We ran diffusion Monte Carlo on cohesion (with LDA's fixed nodes, against r²SCAN+rVV10) on SbO(AsO4) [C2/c] and found that its correction by diffusion Monte Carlo to the cohesive energy is 0.00 eV per atom.